{"compound": "orthorhombic Nb₁₂PtAl₃", "space_group": "Pmmm", "method": "r2SCAN meta-GGA", "states at the Fermi level [per eV per atom]": 1.11}
{"compound": "Co20Al3B6", "space_group": "Fm-3m", "method": "r2SCAN meta-GGA", "rms displacement along one axis at 298 K (Co) [Å]": 0.064, "rms displacement along one axis at 298 K (Al) [Å]": 0.081, "rms displacement along one axis at 298 K (B) [Å]": 0.073}
{"compound": "orthorhombic Y₂FeRh₂Ir₂B₄", "space_group": "Fmmm", "method": "r2SCAN meta-GGA", "permittivity at 633 nm (ε1)": 2.7, "permittivity at 633 nm (ε2)": 26}
{"compound": "Al2Si2TeS", "space_group": "P2/m", "method": "optPBE-vdW", "hole mass (harmonic mean over directions) [m_e]": 0.435, "shear modulus (Hill average) [GPa]": 14.39, "Young's modulus (Hill average) [GPa]": 37.46, "highest zone-centre vibration of the computed cell [cm⁻¹]": 480.5, "energy of mixing from AlSiTe and AlSiS in the R-3m structure [meV/atom]": 1.043, "Poisson's ratio (Hill average)": 0.301}